Simulation summary

Within DFT (PBEsol), Cu4CdZnO6 (space group Pmm2) is found to have a cell volume V of 130.6 Å³, a number of formula units Z of 1 and a volume per atom of 10.88 Å³.
Within PET-OMAD-S (machine-learned potential), TiCu3 (space group P4/mmm) is found to have a volume of the conventional unit cell (Z = 1) of 49.79 Å³ and a volume per atom of 12.45 Å³.
SmI3O9 (space group P2_1/c) was studied in DFT (r2SCAN), where its conventional cell volume (Z = 4) equals 824.2 Å³ and its volume per atom equals 15.85 Å³.
Within HSE03, ordered Si0.5Sn0.5 (space group R-3m) is found to have a unit cell volume (hexagonal axes, 24 atoms) of 648.1 Å³ and a volume per atom of 27.00 Å³.
Bi2Ba3 (space group R-3c) was studied in MACE-MPA-0 (machine-learned potential), where its unit cell volume (hexagonal axes, 30 atoms) equals 1684 Å³.
Within PET-MAD-S 1.6 (machine-learned potential), GaAlP2 (space group R3m) is found to have a unit cell volume (hexagonal axes) of 244.7 Å³, a number of atoms in the cell of 12 and a volume per atom of 20.39 Å³.
Within r²SCAN+D3(BJ), SnHf2S5Se (space group P3m1) is found to have a volume of the unit cell (9 atoms) of 207.2 Å³.
Al2MgS4 (space group R-3m) was studied in vdW-DF3-opt2, where its unit cell volume (hexagonal axes) equals 431.5 Å³ and its number of atoms in the cell equals 21.
Within MACE-MPA-0 (machine-learned potential), Sn2MgNa6 (space group C2/m) is found to have a volume of the unit cell of 534.4 Å³ and a number of atoms in the cell of 18.
Within MACE-MPA-0 (machine-learned potential), Ag3TlSe2 (space group C2/m) is found to have a volume of the unit cell (24 atoms) of 597.4 Å³.
YNi5Si3 (space group Cmcm) was studied in DFT (r2SCAN), where its volume of the conventional unit cell (36 atoms) equals 482.4 Å³ and its volume per atom equals 13.40 Å³.
PbHf4SiAs6 (space group I-42m) was studied in rMS-RPBEl, where its cell volume V (24 atoms) equals 464.3 Å³.
Within r²SCAN0, Zr4ZnCa23O32 (space group Amm2) is found to have a conventional cell volume (120 atoms) of 1709 Å³ and a volume per atom of 14.24 Å³.
Within r²SCAN+rVV10, C9H14O3 (space group P-1) is found to have a volume of the unit cell (52 atoms) of 444.1 Å³ and a volume per atom of 8.540 Å³.
NiRe3 (space group Pm-3m) was studied in DFT (PBEsol), where its volume of the conventional unit cell equals 54.00 Å³, its number of formula units Z equals 1 and its volume per atom equals 13.50 Å³.
Within revPBE+D3(BJ), InGa3Se4 (space group P3m1) is found to have a conventional cell volume of 206.8 Å³ and a number of atoms in the cell of 8.
PtMnTe2 (space group Pmma) was studied in PET-OMat-S (machine-learned potential), where its volume of the conventional unit cell equals 176.7 Å³ and its number of atoms in the cell equals 8.
ZnGeSi2N4 (space group I-4) was studied in DFT-LDA, where its unit-cell volume equals 174.9 Å³, its number of formula units Z equals 2 and its volume per atom equals 10.93 Å³.
Within SevenNet-l3i5 (machine-learned potential), TiNbCo4Al2 (space group Pmm2) is found to have a volume of the conventional unit cell of 103.9 Å³ and a number of formula units Z of 1.
SnSb (space group Immm) was studied in DFT (PBE), where its cell volume (Z = 2) equals 118.6 Å³ and its volume per atom equals 29.64 Å³.
Within DFT (r2SCAN), PdK2O2 (space group Cmc2_1) is found to have a conventional cell volume of 330.2 Å³ and a number of atoms in the cell of 20.
Within DFT (PBE), CuSbF8 (space group Cmme) is found to have a unit cell volume of 692.0 Å³, a number of atoms in the cell of 40 and a volume per atom of 17.30 Å³.
Zn6MnHf2 (space group P-3m1) was studied in DFT (r2SCAN), where its unit-cell volume equals 141.2 Å³ and its number of formula units Z equals 1.
Within HISS, α-MoB is found to have a volume of the unit cell of 160.5 Å³, a number of atoms in the cell of 16 and a volume per atom of 10.03 Å³.
KF (space group Fm-3m) was studied in DFT (PBE), where its conventional cell volume equals 158.6 Å³, its number of atoms in the cell equals 8 and its volume per atom equals 19.82 Å³.
Within DFT-LDA, Te (space group Cmmm) is found to have a unit cell volume of 60.77 Å³ and a number of atoms in the cell of 2.
Within DFT (PBE), ice XI (H2O) is found to have a unit cell volume (Z = 8) of 245.8 Å³.
Within DFT (r2SCAN), AuMgSb (space group F-43m) is found to have a conventional cell volume of 271.8 Å³ and a number of atoms in the cell of 12.
Within DFT (r2SCAN), Al4PtGe5 (space group R-3m) is found to have a cell volume (hexagonal axes) of 1243 Å³ and a number of formula units Z of 6.
Within PBE+U, Ca2CdMn2O7 (space group Cmcm) is found to have a cell volume V (Z = 4) of 557.3 Å³ and a volume per atom of 11.61 Å³.
B3 MgTe was studied in hybrid DFT (HSE06), where its volume of the conventional unit cell (Z = 4) equals 269.4 Å³.
Within DFT (r2SCAN), Er2AsO2 (space group I4/mmm) is found to have a volume of the conventional unit cell (10 atoms) of 177.7 Å³.